Simulation summary

When Sr₂LuNbO₆ double perovskite is calculated with r2SCAN meta-GGA, the frequency of the most intense IR-active phonon is 517 cm⁻¹, the intensity of the strongest infrared line is 1371 km/mol, the sum of infrared (IR) band intensities is 12175 km/mol and the maximum polar-mode LO frequency ω_LO is 712 cm⁻¹. When hexagonal Gd₃MgAlS₇ (#173) is calculated with r2SCAN meta-GGA, the unsigned quadrupole coupling constant (QCC) of Mg is 0.447 MHz, the maximum magnesium nuclear quadrupole resonance (NQR) frequency is 0.134 MHz, the zz component of the Al electric-field-gradient tensor in its principal axis system is -0.25 ×10²¹ V/m², the EFG asymmetry parameter η at the Al site is 0.00, the unsigned quadrupole coupling constant (QCC) of Al is 0.880 MHz and the maximum aluminum nuclear quadrupole resonance (NQR) frequency is 0.264 MHz.